Ti₄C₂BiS (space group No. 187) was studied in DFT (r2SCAN), where its energy above hull equals 35 meV/atom, its cohesive energy equals 5.91 eV/atom, its states at Fermi level equals 0.45 per eV per atom, its unenhanced Sommerfeld coefficient equals 8.56 mJ/(mol K²), its density equals 6.69 g/cm³ and its formation energy with spin-orbit coupling equals -1.005 eV/atom.
Bi₂Ni₇MnAs₂ (space group No. 139) was studied in DFT (r2SCAN), where its energy above hull equals 96 meV/atom, its cohesive energy equals 3.94 eV/atom, its states at Fermi level equals 0.50 per eV per atom, its unenhanced Sommerfeld coefficient equals 14.0 mJ/(mol K²), its density equals 9.07 g/cm³ and its formation energy with spin-orbit coupling equals -0.082 eV/atom.
Within DFT (r2SCAN), LuNi2Be3 (space group P6/mmm) is found to have an energy above hull of 6 meV/atom, a cohesive energy of 4.55 eV/atom, a states at Fermi level of 0.45 per eV per atom, an unenhanced Sommerfeld coefficient of 6.36 mJ/(mol K²) and a density of 7.55 g/cm³.
Within r²SCAN+rVV10, AuSn5Sb4 (space group I4/mmm) is found to have an energy above hull of 49 meV/atom, a cohesive energy of 3.23 eV/atom, a states at Fermi level of 0.46 per eV per atom, an unenhanced Sommerfeld coefficient of 10.8 mJ/(mol K²), a density of 7.78 g/cm³ and a formation energy with spin-orbit coupling of 0.008 eV/atom.
Within DFT (r2SCAN), Mo₇₂B₂₈ metallic glass (at.%) (remark: a learned potential made the glass) is found to have a vibrational entropy at 300 K of 3.04 k_B per atom and a zero-point energy of 51.2 meV/atom.
Within r²SCAN+rVV10, InBa₂GeSe₅ (space group No. 36) is found to have an energy above hull of 99 meV/atom, a cohesive energy of 4.06 eV/atom, a states at Fermi level of 0.24 per eV per atom, an unenhanced Sommerfeld coefficient of 5.13 mJ/(mol K²) and a density of 5.49 g/cm³.
Ga₂FeMn (space group No. 123) was studied in DFT (r2SCAN), where its energy above hull equals 0.0 meV/atom, its cohesive energy equals 3.58 eV/atom, its states at Fermi level equals 0.44 per eV per atom, its unenhanced Sommerfeld coefficient equals 4.16 mJ/(mol K²) and its density equals 7.74 g/cm³.
Within r²SCAN+rVV10, CrCuBaTe₃ (space group No. 11) is found to have an isochoric heat capacity (50 K) of 69.6 J/(mol K), an isochoric heat capacity (100 K) of 116.4 J/(mol K), an isochoric heat capacity (200 K) of 139.8 J/(mol K), an isochoric heat capacity (298 K) of 145.2 J/(mol K), an isochoric heat capacity (600 K) of 148.2 J/(mol K) and an isochoric heat capacity (1000 K) of 149.4 J/(mol K).
Within DFT (r2SCAN), Zn₄Cu₄Y₃ (space group No. 71) is found to have an energy above hull of 38 meV/atom, a cohesive energy of 3.38 eV/atom, a states at Fermi level of 0.61 per eV per atom, an unenhanced Sommerfeld coefficient of 15.7 mJ/(mol K²) and a density of 6.53 g/cm³.
Within DFT (r2SCAN), InMgYLa (space group No. 216) is found to have an energy above hull of 13 meV/atom, a cohesive energy of 3.45 eV/atom, a states at Fermi level of 0.71 per eV per atom, an unenhanced Sommerfeld coefficient of 6.68 mJ/(mol K²) and a density of 5.28 g/cm³.
Within DFT (r2SCAN), AuMg₂Ca₈ (space group No. 12) is found to have an energy above hull of 52 meV/atom, a cohesive energy of 2.30 eV/atom, a states at Fermi level of 1.08 per eV per atom, an unenhanced Sommerfeld coefficient of 28.0 mJ/(mol K²), a density of 2.45 g/cm³ and a formation energy with spin-orbit coupling of -0.173 eV/atom.
MnMgY₂C (space group No. 123) was studied in DFT (r2SCAN), where its energy above hull equals 5 meV/atom, its cohesive energy equals 4.43 eV/atom, its states at Fermi level equals 0.43 per eV per atom, its unenhanced Sommerfeld coefficient equals 5.10 mJ/(mol K²) and its density equals 4.40 g/cm³.
Within DFT (r2SCAN), Pt₈Pd₂Ta (space group No. 12) is found to have an energy above hull of 10 meV/atom, a cohesive energy of 5.96 eV/atom, a states at Fermi level of 1.02 per eV per atom, an unenhanced Sommerfeld coefficient of 26.4 mJ/(mol K²), a density of 19.21 g/cm³ and a formation energy with spin-orbit coupling of -0.344 eV/atom.
Within DFT (r2SCAN), TcAlLi₄O₆ (space group No. 5) is found to have an energy above hull of 31 meV/atom, a cohesive energy of 5.07 eV/atom, a states at Fermi level of 0.04 per eV per atom, an unenhanced Sommerfeld coefficient of 1.1 mJ/(mol K²) and a density of 4.00 g/cm³.
Rh₅Mn₃ (space group No. 38) was studied in DFT (r2SCAN), where its energy above hull equals 40 meV/atom, its cohesive energy equals 4.89 eV/atom, its states at Fermi level equals 1.16 per eV per atom, its unenhanced Sommerfeld coefficient equals 21.84 mJ/(mol K²) and its density equals 10.24 g/cm³.
CrTiN (space group No. 129) was studied in PBEsol+DMFT, where its electronic heat capacity coefficient γ equals 4.845 mJ/(mol K²).
Within DFT (r2SCAN), Mn2Co4GaSn (space group R-3m) is found to have an energy above hull of 15 meV/atom, a cohesive energy of 4.10 eV/atom, a states at Fermi level of 0.54 per eV per atom, an unenhanced Sommerfeld coefficient of 10.08 mJ/(mol K²), a density of 8.99 g/cm³ and a formation energy with spin-orbit coupling of -0.163 eV/atom.
MoTa₄As₄ (space group No. 87) was studied in DFT (r2SCAN), where its energy above hull equals 0.0 meV/atom, its cohesive energy equals 6.01 eV/atom, its states at Fermi level equals 0.30 per eV per atom, its unenhanced Sommerfeld coefficient equals 6.39 mJ/(mol K²), its density equals 11.32 g/cm³ and its formation energy with spin-orbit coupling equals -0.581 eV/atom.
In experiments on YVO4 (I41/amd), the heat capacity is 115 J/(mol K) (zircon, 298 K). Within r²SCAN, harmonic, at constant volume, YVO4 (space group I41/amd) (element: O) is found to have a harmonic heat capacity at 298 K by r2SCAN of 110.4 J/(mol K).
Ga₄MgO₇ (space group No. 15) was studied in DFT (r2SCAN), where its isochoric heat capacity (50 K) equals 31 J/(mol K), its isochoric heat capacity (100 K) equals 89 J/(mol K), its isochoric heat capacity (200 K) equals 170 J/(mol K), its isochoric heat capacity (298 K) equals 218 J/(mol K), its isochoric heat capacity (600 K) equals 274 J/(mol K) and its isochoric heat capacity (1000 K) equals 289 J/(mol K).
Within DFT (r2SCAN), Ir₄KO₈ (space group No. 87) is found to have an energy above hull of 15 meV/atom, a cohesive energy of 5.01 eV/atom, a states at Fermi level of 0.31 per eV per atom, an unenhanced Sommerfeld coefficient of 9.5 mJ/(mol K²), a density of 9.80 g/cm³ and a formation energy with spin-orbit coupling of -1.035 eV/atom.
Within DFT (r2SCAN), ZnRu₂B₂ (space group No. 65) is found to have an energy above hull of 93 meV/atom, a cohesive energy of 5.51 eV/atom, a states at Fermi level of 0.36 per eV per atom, an unenhanced Sommerfeld coefficient of 4.20 mJ/(mol K²) and a density of 9.16 g/cm³.
Within r²SCAN+U, VMgSrF₆ (space group No. 163) is found to have an isochoric heat capacity (50 K) of 36.0 J/(mol K), an isochoric heat capacity (100 K) of 90.0 J/(mol K), an isochoric heat capacity (200 K) of 161.1 J/(mol K), an isochoric heat capacity (298 K) of 190.8 J/(mol K), an isochoric heat capacity (600 K) of 215.1 J/(mol K) and an isochoric heat capacity (1000 K) of 221.4 J/(mol K).
Within r²SCAN+rVV10, amorphous Sb47Te53 (remark: a learned potential made the glass) is found to have a vibrational entropy at 300 K of 6.10 k_B per atom and a zero-point energy of 16.8 meV/atom.